Within r²SCAN, monoclinic K2S2O7 [Cm] is found to have a volume of the unit cell (Z = 2) of 342.1 Å³ and a volume per atom of 15.55 Å³.
Within SCAN+rVV10, monoclinic SiSH2 [Cm] is found to have a volume of the unit cell of 139.4 Å³ and a number of formula units Z of 2.